CsCl-type AuGd by r2SCAN → magnetic moment 0.00 μB/formula unit
CrSeSO<sub>8</sub> (No. 8) by PBEsol+SOC (remark: another spin order may be lower) → total spin moment per formula unit 2.00 μB
SnSr<sub>4</sub>N<sub>4</sub> (No. 2) by r2SCAN+U → net moment per formula unit 0.00 μB
CrSb<sub>2</sub> (No. 58) by rVV10 (remark: in its own antiferromagnetic order) → net magnetisation per formula unit 0.00 μB
Al<sub>2</sub>NaGeAs (No. 156) by r2SCAN+rVV10 → total magnetic moment 0.00 μB/formula unit
InZnAgTe<sub>3</sub> (No. 20) by r2SCAN+rVV10 → magnetic moment 0.00 μB/formula unit
LaPt3Si (P4mm) by r2SCAN → magnetic moment per formula unit 0.00 μB
Sn<sub>4</sub>Ag<sub>4</sub>EuSr (No. 99) by r2SCAN (remark: another spin order may be lower) → magnetic moment 6.97 μB/formula unit
RbK3O (Cmcm) by PBEsol → total spin moment per formula unit 0.00 μB
SiO<sub>2</sub> (No. 122) by r2SCAN+rVV10 → net magnetisation per formula unit 0.00 μB
pyrochlore Hf<sub>2</sub>Pr<sub>2</sub>O<sub>7</sub> by r2SCAN (remark: 4f moments left out) → total magnetic moment per formula unit 0.00 μB
GeMoO4 (C2/m) by r2SCAN → total spin moment 0.00 μB per formula unit
Re<sub>2</sub>Ni<sub>2</sub>Cu<sub>3</sub>O<sub>12</sub> (No. 201) by r2SCAN+U (remark: the magnetic order is undecided) → net moment 7.00 μB/formula unit
Ba<sub>3</sub>Te<sub>2</sub>O<sub>9</sub> (No. 194) by r2SCAN → net moment per formula unit 0.00 μB
Ni<sub>5</sub>PdPt<sub>4</sub> (No. 123) by r2SCAN → total spin moment 6.39 μB per formula unit
RuRbBrF<sub>5</sub> (No. 2) by r2SCAN+rVV10 → net moment per formula unit 0.00 μB
GaAg<sub>3</sub>Ba<sub>2</sub> (No. 44) by r2SCAN → net magnetic moment 0.56 μB/formula unit
MgEu<sub>9</sub>B<sub>20</sub>O<sub>41</sub>S<sub>2</sub> (No. 176) by r2SCAN+rVV10 → net moment per formula unit 57.00 μB
VTiZr<sub>2</sub>Te<sub>8</sub> (No. 12) by v2-sregTM (remark: another spin order may be lower) → total spin moment 1.40 μB/formula unit
CsCuMnTe2 (I-4m2) by r2SCAN+rVV10 → net magnetic moment 0.00 μB per formula unit
GaFe<sub>4</sub>Pt<sub>4</sub> (No. 139) by AM05 (remark: another spin order may be lower) → net magnetic moment 12.07 μB per formula unit
RhTe3 (Pmma) by r2SCAN+D4 → magnetic moment 0.00 μB/formula unit
Zr3Co3ZnHg2 (Amm2) by LDA → total magnetic moment 0.10 μB/formula unit
BaMn4O6 (P-4m2) by r2SCAN (remark: another spin order may be lower) → total magnetic moment 0.68 μB/formula unit
Ta2VRh3Ni6 (C2/m) by PBEsol → total magnetic moment per formula unit 0.27 μB
Li3NiCoMnO6 (C2) by PBE+D3 (remark: in its own antiferromagnetic order) → net magnetic moment 0.00 μB per formula unit
RuLuO<sub>4</sub> (No. 14) by r2SCAN → total magnetic moment per formula unit 0.00 μB
Nb4VMo (P-3m1) by r2SCAN → magnetic moment 1.06 μB/formula unit
FeMn (No. 183) by rSCAN (remark: another spin order may be lower) → net magnetisation per formula unit 6.46 μB
AgCsCl<sub>2</sub> (No. 205) by r2SCAN → magnetic moment 0.00 μB per formula unit
Co<sub>2</sub>BeO<sub>3</sub> (No. 44) by WC → total spin moment 0.00 μB per formula unit
Fe4Cu3Pt2 (Imm2) by r2SCAN (remark: another spin order may be lower) → total magnetic moment 12.71 μB/formula unit